bismuth oxytelluride (#139) / SevenNet-0 (machine-learned potential) / unit cell volume (10 atoms) 207.6 Å³ / volume per atom 20.76 Å³
K2Pb(BO3)2 (#166) / r2SCAN meta-GGA / unit cell volume (hexagonal axes) 435.9 Å³ / number of formula units Z 3 / volume per atom 13.21 Å³
Te4O4Se3S (#8) / MACE-MPA-0+D3(BJ) (machine-learned potential) / unit cell volume 504.5 Å³ / number of formula units Z 2
AgAuBr2 (#72) / vdW-DF-cx / unit cell volume 417.9 Å³ / number of formula units Z 4
CaMg4Pd5 (#123) / r2SCAN meta-GGA / unit cell volume (Z = 1) 167.7 Å³
PtSc2S4 (#2) / r²SCAN+rVV10 / unit cell volume (7 atoms) 142.4 Å³
URu2Si2 (#139) / optB86b-vdW / unit cell volume (Z = 2) 162.6 Å³
Ba2CdO2F2 (#139) / r²SCAN+rVV10 / unit cell volume 255.8 Å³ / number of formula units Z 2
lead(II) oxide (#62) / r²SCAN+rVV10 / unit cell volume (Z = 4) 149.6 Å³ / volume per atom 18.69 Å³
Sc2HfRu3 (#123) / MACE-MPA-0 (machine-learned potential) / unit cell volume 100.7 Å³ / number of atoms in the cell 6
ordered Si0.25Ge0.75O2 (#156) / SevenNet-0 (machine-learned potential) / unit cell volume 241.7 Å³ / number of atoms in the cell 12
CeOs4P12 (#204) / PBEsol, at 300 K with vibrations, on the crystal relaxed again in that / unit cell volume (34 atoms) 524.6 Å³ / volume per atom 15.43 Å³
BaCoTeO6 (#182) / r²SCAN+U / unit cell volume 258.7 Å³ / number of formula units Z 2
Ca3Rh4Sn4 (I-43m) / r2SCAN meta-GGA / unit cell volume (Z = 2) 508.9 Å³
YRu (#221) / WC / unit cell volume (Z = 1) 38.11 Å³
Ti3RuO8 (#71) / r²SCAN+rVV10 / unit cell volume (24 atoms) 250.3 Å³
Ti3Ru (#225) / BEEF-vdW / unit cell volume 252.3 Å³ / number of atoms in the cell 16
ScInTe2 (#8) / r2SCAN meta-GGA / unit cell volume 249.1 Å³ / number of atoms in the cell 8
PbCa3O4 (#221) / SevenNet-l3i5 (machine-learned potential) / unit cell volume 121.2 Å³ / number of atoms in the cell 8
Ba2SrRuSe6 (#87) / r2SCAN meta-GGA / unit cell volume (20 atoms) 580.9 Å³
ErBiCl6 (#38) / r²SCAN+rVV10 / unit cell volume 384.5 Å³ / number of atoms in the cell 16
KCrS (#129) / r2SCAN meta-GGA / unit cell volume (Z = 2) 132.4 Å³
SnTi3C2Ge2 (#156) / PET-OMAD-S (machine-learned potential) / unit cell volume 136.6 Å³ / number of atoms in the cell 8
nitrogen (#15) / PET-OMAD-S+D3(BJ) (machine-learned potential) / unit cell volume (8 atoms) 185.1 Å³